First-principles data

We ran derived from DFT (r²SCAN) on Sr2OTe (P4/nmm) and found that its band gap of the r2SCAN run from which G0W0 starts is 2.40 eV.